DFT results

Y5SnSe4 (I4/m) by r²SCAN+rVV10 -> occupied Se 4p band centre relative to E_F -5.10 eV
Na2MnInSe4 (P2/m) by r2SCAN meta-GGA -> occupied Se 4p band centre relative to E_F -2.48 eV
Y6Ge2AsSe3 (C2/m) by r²SCAN+rVV10 -> occupied As 4s band centre relative to E_F -11.21 eV, As 4p orbital occupancy per atom 4.0, occupied As 4p band centre relative to E_F -3.06 eV, Se 4p orbital occupancy per atom 4.7, occupied Se 4p band centre relative to E_F -4.54 eV
TlCrBrCl2 (P4/mmm) by r²SCAN+U+rVV10 -> occupied Br 4p band centre relative to E_F -3.82 eV, Cl 3p orbital occupancy per atom 5.5, occupied Cl 3p band centre relative to E_F -4.30 eV
YNi6As4 (P-6m2) by r2SCAN meta-GGA -> occupied As 4p band centre relative to E_F -5.03 eV
AlTa3Te6 (Pnma) by r²SCAN+rVV10 -> occupied Te 5p band centre relative to E_F -2.95 eV
CaYbAsBr (R3m) by r²SCAN+rVV10 -> occupied As 4p band centre relative to E_F -2.63 eV, Br 4p orbital occupancy per atom 5.5, occupied Br 4p band centre relative to E_F -6.36 eV
CeNi2P2 (I4/mmm) by r2SCAN meta-GGA -> occupied P 3p band centre relative to E_F -4.78 eV
AgSnTe2 (R-3m) by r²SCAN+rVV10 -> occupied Te 5s band centre relative to E_F -11.33 eV, Te 5p orbital occupancy per atom 4.4, occupied Te 5p band centre relative to E_F -2.88 eV
PtSnTe4 (P2/m) by r²SCAN+rVV10 -> occupied Te 5s band centre relative to E_F -11.55 eV, Te 5p orbital occupancy per atom 4.2, occupied Te 5p band centre relative to E_F -3.21 eV
UGeS (P4/nmm) by r2SCAN meta-GGA -> occupied Ge 4p band centre relative to E_F -2.44 eV, S 3p orbital occupancy per atom 4.3, occupied S 3p band centre relative to E_F -4.03 eV
LaRu2CP (Cmcm) by r2SCAN meta-GGA -> occupied C 2p band centre relative to E_F -4.31 eV, P 3p orbital occupancy per atom 3.5, occupied P 3p band centre relative to E_F -4.70 eV
KLiLaTe4 (P4/nmm) by r²SCAN+rVV10 -> occupied Te 5s band centre relative to E_F -10.64 eV, Te 5p orbital occupancy per atom 4.5, occupied Te 5p band centre relative to E_F -2.18 eV
InMo6S8 (R-3) by r2SCAN meta-GGA -> occupied S 3p band centre relative to E_F -3.92 eV